Calculated properties

* HfTi5C5 (space group C2/m, #12), Nb as a dilute alloying solute: r2SCAN dissolution energy of niobium -0.45 eV, Nb dissolution enthalpy under solute-saturated conditions -0.36 eV, relaxation volume of the Nb solute -3.2 Å3